## K5CuSb2 [R-3m]
r2SCAN+rVV10 results
E_above_hull: 4 meV per atom
E_coh per atom: 2.27 eV per atom
density ρ: 2.99 g/cc
formation energy per atom including spin-orbit coupling: -0.481 eV per atom

## BaNiGe [Pnma], C interstitial defect (C_i)
LDA results
binding energy Eb of one inserted C atom: -1.73 eV
effective volume of one added carbon atom: 6.7 Å^3
M_tot(host cell + one C atom) − M_tot(host cell): 0.00 Bohr magnetons

## AgInGa4Te8 [C2]
r2SCAN and r2SCAN+rVV10 results
static k value: 12.5

## HfP2S6 [R3]
r2SCAN+rVV10 results
remark: without LO-TO splitting
highest-frequency Γ mode without LO–TO splitting: 580 cm-1

## Heusler Ru2TiSn [Fm-3m], As on Sn's site, in the growth that favours it most
r2SCAN with HSE06 band edges results
remark: further charges may be stable
charge-state +1 formation energy (EF at the VB maximum): 0.34 eV
charge-state 0 formation energy (EF at the VB maximum): 1.01 eV

## sodium ditellurite [C2/c], interstitial O (O_i)
r2SCAN with HSE06 band edges results
remark: further charges may be stable
unpaired electron count at charge 0: 0.00
unpaired electron count at charge -1: 1
unpaired electron count at charge -2: 0.00

## Ta8CoSi3 [Cmme]
r²SCAN results
magnetic moment per atom: 0.00 μ_B/atom

## Zr2NiAl [Pmm2]
GGA-PBEsol results
average volume per atom: 17.5 Å3/atom

## TlUCl4 [C2/c]
r2SCAN+U shifted to the HSE06 gap results
E_onset (direct absorption, α = 10/μm): 0.84 eV
ideal solar cell efficiency η (thickness L = 0.5 μm, direct absorption): 24.3 %

## SiH2ClF [Cmc21]
r2SCAN+rVV10 shifted to the HSE06 gap results
long-wavelength index of refraction: 1.55
electronic dielectric constant: 2.42
real part of the complex refractive index at 589 nm: 1.57
zero-frequency electronic birefringence Δn(0): 0.113
refractive-index anisotropy at 589 nm: 0.121
Abbe number Vd: 54

## Ba3SrIn2Ga2O10 [P1]
B3LYP results
remark: doubtful: it includes the strain energy of another functional's geometry
alloy formation enthalpy from the Ima2 parent compounds Ba2InGaO5 and Sr2InGaO5: 2.297 meV per atom

## Sn2SiN4 [Imma]
SOGGA results
average volume per atom: 11.4 Å3/atom

## iron orthoniobate [P-421m]
r2SCAN+U results
site magnetic moment (max.): 3.99 Bohr magnetons
μ_0M_s: 0.00 T
E(lowest non-FM order) − E(FM): -90 meV per magnetic atom

## Al3Ga5Si4O20 [P1]
r²SCAN results
remark: doubtful
directionally averaged hole effective mass (harmonic mean): 2.866 mₑ

## ScAlN2 [Pmc21], uniaxially strained by +1.5% along [010]
GGA-PBEsol results
average volume per atom: 11.6 Å3/atom

## Cs2PaF7 [C2/c], (001) surface plane, F-terminated, with F and Cs beneath, from the bulk band edges
HSE results
surface electron affinity: 3.01 eV